Simulation summary

Formula & Space group & Functional & Remark & Result \\
\hline
Y$_{7}$ScO$_{12}$ & No. 15 & r2SCAN & - & energy above the hull (EAH) 14 meV/atom; cohesive energy per atom 7.21 eV/atom; D$_{calc}$ 4.91 g/cc \\
Mg$_{3}$TiIr$_{4}$ & No. 123 & PBEsol & without LO-TO splitting & highest optical phonon frequency at Γ 371 cm-1 \\
Hf2ZrP & Cmcm & r2SCAN & - & N_5d(E$_{F}$) of Hf in states/(eV·Hf atom) 0.73; N_4d(E$_{F}$) of Zr in states/(eV·Zr atom) 0.70; N_3p(E$_{F}$) of P in states/(eV·P atom) 0.053 \\
FeCo$_{5}$ & No. 12 & r2SCAN & - & second-order elastic constant C$_{46}$ -51.8 GPa \\
YAl7V24O72 & P-1 & HSE06 & - & calculated bandgap 3.93 eV \\
Ca$_{2}$Rh$_{3}$IrGa$_{4}$ & No. 115 & r2SCAN & - & plasma frequency 3.64 eV; RMS Fermi velocity 5.24 ×10⁵ m/s; product of resistivity and mean free path 20.2 ×10⁻¹⁶ Ω m²; lowest free-carrier plasma energy 2.57 eV; ħω_p (max) 4.07 eV; resistivity scaling figure of merit ρλ for the best axis 16.4 ×10⁻¹⁶ Ω m² \\
Y2NiZn2 & C2/m & r2SCAN & - & plasma frequency 3.43 eV; RMS Fermi velocity 3.57 ×10⁵ m/s; product of resistivity and mean free path 16.4 ×10⁻¹⁶ Ω m²; lowest free-carrier plasma energy 2.56 eV; ħω_p (max) 4.40 eV; resistivity scaling figure of merit ρλ for the best axis 10.9 ×10⁻¹⁶ Ω m² \\
ScMo$_{2}$B$_{4}$ & No. 71 & PBEsol & - & density of states within about 0.2 eV of the Fermi energy 0.241 states/eV per atom; G$_{VRH}$ 225.9 GPa; E$_{Hill}$ 533.5 GPa; Poisson's ratio (Hill) 0.180; polycrystalline longitudinal sound velocity 9.254 km s⁻¹; aggregate shear-wave velocity V$_{S}$ 5.778 km s⁻¹ \\